First-principles data

r²SCAN predicts that Sc2PtAl (Pmm2, No. 25) has a mean interband ε2 from 800 to 2500 nm of 27.
r²SCAN gives Mg2Pd4Sn3 (C2/m, No. 12) a mean interband ε2 from 800 to 2500 nm of 31.
r²SCAN gives Ru2InSi (P4/mmm, No. 123) a mean interband ε2 from 800 to 2500 nm of 11.
r²SCAN predicts that Sc3SiC3 (Cmcm, No. 63) has a mean interband ε2 from 800 to 2500 nm of 11.
r²SCAN gives Ti2AuAl2 (P4/mbm, No. 127) a mean interband ε2 from 800 to 2500 nm of 31.
r2SCAN+rVV10 gives BaAu2BiSb (P4/nmm) a mean interband ε2 from 800 to 2500 nm of 19.
r²SCAN predicts that Sc2TiAuN (P4/mmm, No. 123) has a mean interband ε2 from 800 to 2500 nm of 22.
r²SCAN gives LaAuZn2Ge (Imm2, No. 44) a mean interband ε2 from 800 to 2500 nm of 22.
r²SCAN gives AcIrBeN (P4/nmm, No. 129) a mean interband ε2 from 800 to 2500 nm of 15.
r²SCAN gives Hf2WSi2 (P4/mbm, No. 127) a mean interband ε2 from 800 to 2500 nm of 36.
r²SCAN gives YTaCo2 (P4/mmm, No. 123) a mean interband ε2 from 800 to 2500 nm of 21.
r²SCAN predicts that CrPd3Pt4 (I4/mmm, No. 139) has a mean interband ε2 from 800 to 2500 nm of 68.
r²SCAN predicts that Hf4AlP (I422, No. 97) has a mean interband ε2 from 800 to 2500 nm of 31.
r²SCAN gives TiNiP (P21/m, No. 11) a mean interband ε2 from 800 to 2500 nm of 30.
r²SCAN gives ordered NiGe0.5Si0.5 (P21/m, No. 11) a mean interband ε2 from 800 to 2500 nm of 18.
r²SCAN gives Hf2GaSb3 (P-4m2, No. 115) a mean interband ε2 from 800 to 2500 nm of 21.